Calculated properties

NiSi2P3 (space group Imm2); r²SCAN; reflectivity (450 nm) 47 %; reflectivity (550 nm) 42 %; reflectivity (633 nm) 38 %; reflectivity (650 nm) 36 %
AlZn₂MgBa (space group I4mm, #107); r²SCAN; reflectivity (450 nm) 53 %; reflectivity (550 nm) 60 %; reflectivity (633 nm) 68 %; reflectivity (650 nm) 67 %